DFT results

| formula | space group | system | theory | remark | result |
|---|---|---|---|---|---|
| TiO2 | - | N migration by the interstitial mechanism, anatase, charge +3 | CCSD(T) embedded in RPA+ | this method missed its lab check | migration energy Em for 3D transport 1.67 eV |
| MgO | - | Au_{i} diffusion, +1 charge state | r²SCAN | this method missed its lab check | migration energy Em for 3D transport 0.41 eV |
| SnO | - | N migration by the vacancy mechanism, tetragonal, on O's site, paired with a vacancy of O, charge +1 | RPA+ on HSE06's orbitals | this method missed its lab check | energy barrier for diffusion within the (0 0 1) plane 1.12 eV |
| GaAs | - | O_{i} diffusion, neutral | RPA+ on r²SCAN's orbitals | - | migration energy Em for 3D transport 1.65 eV |
| GaP | - | B_{i} diffusion, -1 charge state | r²SCAN | - | migration barrier for 3D percolation 0.90 eV |
| ZnO | - | Fe_{i} diffusion, +3 charge state, unpaired electrons: 5 | HSE06 | In r2SCAN a form with the displaced host atom further from the guest, or the host further rearranged, lies up to 0.3 eV below the lowest compact form; this method missed its lab check | energy barrier for diffusion within the (0 0 1) plane 1.21 eV |
| LiTaO3 | R3c | F migration by the vacancy mechanism, rhombohedral, on O's site, paired with a vacancy of O, charge +3 | r²SCAN | The guest and the vacancy have formal charges of one sign, so they may repel, and be kept together only by the definition | migration barrier for 3D percolation 1.05 eV; highest transition-state energy among solute hops 0.80 eV |
| ZnS | F-43m, no. 216 | Ga_{i} diffusion, zinc-blende, +1 charge state | r²SCAN | - | migration barrier for 3D percolation 0.35 eV |
| La2O3 | - | As migration by the interstitial mechanism, hexagonal, charge +3 | HSE06 | The lowest form's or the saddle's largest moves, in the smaller cell and then in HSE06, add up to over 0.8 Å, so HSE06's value is less sure; In earlier runs, with structures that HSE06 relaxed itself, its barrier was 1.93 eV, so r2SCAN's may not suit this or the later methods; this method missed its lab check | energy barrier for diffusion within the (0 0 1) plane 2.39 eV |
| BAs | - | Zn migration by the interstitial mechanism, zinc-blende, charge +2 | CCSD(T) embedded in RPA+ | The region's orbitals weren't clearly set apart from the rest in both structures, so the two regions may not be alike; The program warned of embedding_orbital_count_uncertain; this method missed its lab check | migration energy Em for 3D transport 1.41 eV |
| InGaAs2 | - | Be migration by the interstitial mechanism, ordered zinc-blende, charge +2 | CCSD(T) embedded in RPA+ | The program warned of gap_may_close; The region's orbitals weren't clearly set apart from the rest in both structures, so the two regions may not be alike | energy barrier for diffusion within the (0 0 1) plane 0.95 eV |
| GaN | P63mc | Ge migration by the interstitial mechanism, wurtzite, charge +4 | r²SCAN | In r2SCAN a form with the displaced host atom further from the guest, or the host further rearranged, lies up to 0.5 eV below the lowest compact form | migration energy barrier Em parallel to the (0 0 1) plane 1.80 eV; three-dimensional diffusion barrier (upper limit) 1.95 eV |
| TaN | P-6m2, no. 187 | vacancy-assisted diffusion of substitutional vanadium on Ta sites, WC-type | r²SCAN | - | migration energy barrier Em parallel to the (0 0 1) plane 3.42 eV; highest transition-state energy among solute hops 2.90 eV; three-dimensional diffusion barrier (upper limit) 4.09 eV |
| GeO2 | P42/mnm | K migration by the interstitial mechanism, rutile, charge +1 | HSE06 | - | migration barrier Em in the [0 0 1] direction 0.21 eV |
| WSe2 | P63/mmc, no. 194 | vacancy-assisted diffusion of substitutional S on Se sites, bulk 2H, neutral | r²SCAN | - | migration energy barrier Em parallel to the (0 0 1) plane 3.25 eV; highest transition-state energy among solute hops 3.25 eV; three-dimensional diffusion barrier (upper limit) 5.69 eV |